First-principles data

Compound  Space group  Functional  Bulk modulus B0 [GPa]
V4SiAs2  I4/mcm  r²SCAN  110